{"compound": "Te substituting for Si at the Ti5Si3(10-11)/Si(001) interface", "system": "impurity sheet density 0.56×10¹⁴ cm⁻²", "method": "r²SCAN", "remark": "the contact is strongly strained; an idealized interface; this method failed its lab check", "segregation energy relative to bulk silicon [eV]": -1.42, "E_seg (relative to bulk Ti5Si3) [eV]": -0.21}
{"compound": "S in place of As at the interface of Ag(110) on GaAs(110)", "system": "2.2×10¹⁴ per cm²", "method": "HSE06", "remark": "the reference site may not be converged; a lone dopant may differ; an idealized interface; the same calculation in r2SCAN failed its lab check on Si and Ge", "E_seg (relative to bulk GaAs) [eV]": -1.23}
{"compound": "Bi in place of Si at the interface of CoSi2(111) on Si(111), type A", "system": "1.95×10¹⁴ per cm²", "method": "r²SCAN", "remark": "the contact is strongly strained; an idealized interface; this method failed its lab check", "segregation energy relative to bulk silicon [eV]": -0.49, "E_seg (relative to bulk CoSi2) [eV]": -1.65, "partition energy in CoSi2 relative to Si [eV]": 1.16}